Calculated properties

zinc-blende aluminium arsenide (F-43m), ε_biax = +1.6% in the (111) plane by PET-MAD-S 1.6 (machine-learned potential) => directionally averaged lattice thermal conductivity κL at 300 K 85.35 W/(m·K), lattice contribution to the thermal conductivity normal to the c axis at 300 K 84.83 W/(m·K), κph ∥ c at 300 K 86.40 W/(m·K), orientation-averaged phonon thermal conductivity at 300 K for isotopically pure material 85.35 W/(m·K); vs lab value: unstrained AlAs (F-43m): thermal conductivity = 84 W/(m K) (bulk, approximate value); unstrained AlAs (zincblende, F-43m): thermal conductivity = 0.91 W/(cm K) (300 K)
triclinic Al11Mn4 by GGA-PBE => max. atomic moment 1.15 μB, volume magnetization μ0M 0.00 T, energy of the lowest non-ferromagnetic order relative to the ferromagnetic state -5 meV per magnetic atom
AlScN2 (P3m1) by GGA-PBEsol => lowest ω_opt(Γ) (< 0 if imaginary) 208.8 cm⁻¹, directionally averaged lattice thermal conductivity κL at 300 K 68.65 W/(m·K), lattice contribution to the thermal conductivity normal to the c axis at 300 K 73.48 W/(m·K), κph ∥ c at 300 K 58.99 W/(m·K), orientation-averaged phonon thermal conductivity at 300 K for isotopically pure material 68.68 W/(m·K)
Pb2PtSr5 (Fmmm) by r²SCAN => E_form -0.71 eV per atom
rock-salt hafnium(III) nitride (Fm-3m) by GGA-PBEsol => cell parameter a 4.501 Å, D_calc 14.02 g/cm^3, avg. NN distance rNN 2.251 Å, shortest center-to-vertex distance in the Hf coordination polyhedron 2.251 Å, maximum first-shell Hf–neighbour separation r_max 2.251 Å; vs lab value: a = 4.525 Å (rock-salt), density = 13.9 g/cm³ (cubic)
arsenious oxide (P4122) by r2SCAN+D4 => D_calc 4.74 g/cm^3, energy relative to competing phases 172 meV/atom; vs lab value: As2O3 (cubic (arsenolite), Fd-3m): density = 3890 kg/m³
LiNa2As (P63/mmc) by r2SCANh => calculated min. direct gap 1.45 eV, D_calc 2.48 g/cm^3
CoRuP (P4/nmm) by r²SCAN => cell volume per atom 11.8 Å³/atom
AgMoO2(AsO4) (P21/c) by r2SCAN with independent particles and HSE06's gap => electronic contribution to the relative permittivity at the independent-particle level 4.39, Vd 15.7, difference in optical absorption threshold between polarizations 0.02 eV, theoretical maximum solar cell efficiency for a film 500 nm thick 3.0 %, abs. coeff. (589 nm) 0.00 per μm
hcp rhenium by DFT-LDA => lowest ω_opt(Γ) (< 0 if imaginary) 99.02 cm⁻¹
FePrSi3 (I4mm), NM calculation by r²SCAN => D_calc 5.62 g/cm^3, DOS(EF) 0.385 per eV per atom
AuLi3 (Fm-3m) by r²SCAN (remark: doubtful: the differences between the cells may be largely numerical noise or rounding) => bulk resistivity × MFP, directional mean 12.53 10⁻¹⁶ Ω m²
HgCd2Te3 (I-4m2) by GGA-PBEsol => cell parameter a 4.595 Å, c-axis length 19.50 Å
TiSiSe (P4/nmm) by PET-OMAD-S (machine-learned potential) => E_form -0.97 eV per atom
Nb2K8O9 (P-1) by r²SCAN => E_form -2.20 eV per atom
cesium silicofluoride (Fm-3m) by r2SCAN, of the electrons alone, at long wavelengths => index of refraction (n) 1.403, linear birefringence 0.000; vs lab value: refractive index = 1.3847 (at 589 nm)